## Cd2LuSbO6 (space group C2/m)
PBEsol+D3 results
cell volume V (20 atoms): 250.0 Å³

## Cs2RbKCl4 (space group P2/m)
r2SCAN+D3(BJ) results
cell volume V: 297.6 Å³
number of formula units Z: 1

## Na4Fe2O5 (space group C2/m)
r2SCAN results
cell volume V: 304.7 Å³
number of atoms in the cell: 22
volume per atom: 13.85 Å³

## KVOBr2 (space group P4/mmm)
r2SCAN+rVV10 results
cell volume V (Z = 1): 107.2 Å³

## BaTi2PdAs4 (space group P-1)
r2SCAN results
cell volume V (64 atoms): 1364 Å³

## ordered Ba0.5Ca0.5ZrO3 (space group Imm2)
PBEsol results
cell volume V (20 atoms): 276.6 Å³
volume per atom: 13.83 Å³

## barium sulphate (space group P2_1/c)
HSE06 results
cell volume V (24 atoms): 370.3 Å³
volume per atom: 15.43 Å³

## ordered ScZn0.5Cd0.5 (space group Fm-3m)
PET-OMAD-S (machine-learned potential) results
cell volume V: 314.7 Å³
number of atoms in the cell: 16

## La6BiSbS6 (space group Cm)
PBEsol results
cell volume V: 913.4 Å³
number of formula units Z: 2
volume per atom: 32.62 Å³

## Cd3SnSe4 (space group I-42m)
PET-OMat-S (machine-learned potential) results
cell volume V (Z = 2): 512.8 Å³
volume per atom: 32.05 Å³

## LiCa3OsO6 (space group R-3c)
B3LYP results
cell volume V (hexagonal axes, 66 atoms): 823.0 Å³

## ScOsGe (space group P-62m)
SevenNet-l3i5 (machine-learned potential) results
cell volume V: 146.6 Å³
number of formula units Z: 3

## Rb3LaU2S6 (space group C2/m)
r2SCAN+rVV10 results
cell volume V (24 atoms): 700.8 Å³
volume per atom: 29.20 Å³

## AgAsSe (space group Pnma)
r2SCAN results
cell volume V: 307.3 Å³
number of atoms in the cell: 12
volume per atom: 25.61 Å³

## CoTi2Ge2 (space group P4/mbm)
r2SCAN+rVV10 results
cell volume V (10 atoms): 144.6 Å³

## Al4Ga3B3P8As2 (space group Cm)
r2SCAN results
cell volume V (40 atoms): 718.2 Å³
volume per atom: 17.95 Å³